When La<sub>2</sub>MgS<sub>4</sub> in I-42d is calculated with DFT-r2SCAN, the effective mass of electrons is 1.00 mₑ.
When Ca<sub>6</sub>N<sub>3</sub>HI<sub>2</sub> in P-3m1 is calculated with DFT-r2SCAN, the effective mass of electrons is 1.30 mₑ.